Computed values

DFT-r2SCAN predicts that a neutral Nb vacancy defect (site 5 of 5) in Nb11Mo (C2/m, monoclinic) (36-atom cell) has a density of electronic states g(E) within roughly 0.4 eV on either side of the Fermi level of 1.227 states/eV per atom.
HISS gives MgGa6Al (P4/mmm, tetragonal) a density of electronic states g(E) within roughly 0.4 eV on either side of the Fermi level of 0.310 states/eV per atom.
vdW-DF2 predicts that ordered CaZn2In0.5Ga1.5 (P-4m2, tetragonal) has a density of electronic states g(E) within roughly 0.4 eV on either side of the Fermi level of 0.362 states/eV per atom.
vdW-DF3-opt2 gives Nb5Rh (P2/m, monoclinic) a density of electronic states g(E) within roughly 0.4 eV on either side of the Fermi level of 0.872 states/eV per atom.
DFT-r2SCAN predicts that AgAu2InBi2 (P-4m2) has a density of electronic states g(E) within roughly 0.4 eV on either side of the Fermi level of 0.366 states/eV per atom.
SCAN+rVV10 predicts that Ti2CO (P-3m1, trigonal) has a density of electronic states g(E) within roughly 0.4 eV on either side of the Fermi level of 0.485 states/eV per atom.
SG4 gives Ta7W5 (Cmmm, orthorhombic) a density of electronic states g(E) within roughly 0.4 eV on either side of the Fermi level of 0.823 states/eV per atom.
DFT-r2SCAN predicts that Zr2TiCo6Ge3 (Immm) has a density of electronic states g(E) within roughly 0.4 eV on either side of the Fermi level of 0.217 states/eV per atom, a spin polarization near the Fermi level of 83.78 %, a highest zone-center phonon frequency of the computed cell of 277.5 cm⁻¹, a largest single-site spin moment (m_max) of 1.206 Bohr magnetons and an enthalpy of mixing ΔH_mix from the Fm-3m end members TiCo2Ge and ZrCo2Ge of 7.692 meV atom⁻¹.